Computed values

## Al3B4N [#8]
r2SCAN, quasi-harmonic to first order, at constant pressure results
heat capacity at constant pressure at 300 K by r2SCAN: 126.4 J/(mol K)

## AuPd2Mg3H3 [#164]
r2SCAN, quasi-harmonic to first order, at constant pressure results
heat capacity at constant pressure at 300 K by r2SCAN: 180.9 J/(mol K)